crystal; symmetry; method; calculated absorption onset energy minus bandgap [eV]; threshold energy for direct absorption of 10 per micrometer [eV]; coefficient of direct absorption for 589 nm light [per μm]; ideal solar cell efficiency for a 0.5 μm thick absorber with direct absorption only [%]
orthorhombic plutonium tantalum nitride PuTaN₃; Pnma; r²SCAN shifted to the HSE06 gap; 0.10; 1.84; 26; 29.8
trigonal sodium lanthanum osmium oxide NaLaOsO₆; P312; r²SCAN shifted to the HSE06 gap; 0.16; 2.59; 0.00; 15.5
orthorhombic SrTeSe₃; Pnma; r²SCAN+rVV10 shifted to the HSE06 gap; 0.27; 1.21; 70; 6.4
monoclinic francium manganese oxide FrMn₄O₈; C2/m; r²SCAN+U shifted to the HSE06 gap; 0.90; 2.99; 0.098; 10.0
BaFe2Se3; Pm; r²SCAN+rVV10 shifted to the HSE06 gap; 0.03; 2.19; 2.3; 21.9
monoclinic thallium copper fluoride Tl₂CuF₈; C2/m; r²SCAN shifted to the HSE06 gap; 0.74; 4.18; 0.00; 4.4
monoclinic francium rhodium oxide Fr₄RhO₄; C2/m; r²SCAN+rVV10 shifted to the HSE06 gap; 0.08; 3.23; 0.00; 10.2
monoclinic GeSeBr; C2/m; r²SCAN+rVV10 shifted to the HSE06 gap; 0.08; 3.17; 0.00; 14.9